First-principles data

Compound & Space group & Functional & E − E(C2/m ordering) [meV/atom] \\
\hline
SnGeSe2 & C2/m & SCAN+rVV10 & -3.516 \\